{"formula": "CdF₆Sn", "sg": "R-3, no. 148", "xc": "r2SCAN meta-GGA", "band gap pressure coefficient [meV/GPa]": 9.0, "calculated band gap volume deformation potential [eV]": -0.13, "calculated dE_g^dir/d ln V [eV]": -0.11, "bulk modulus [GPa]": 14.4}
{"formula": "C₆H₈CaN₂O₈S₂", "sg": "P-1, no. 2", "xc": "r²SCAN+rVV10", "band gap pressure coefficient [meV/GPa]": -48.4, "calculated band gap volume deformation potential [eV]": 1.17, "calculated dE_g^dir/d ln V [eV]": 0.84, "bulk modulus [GPa]": 24.2}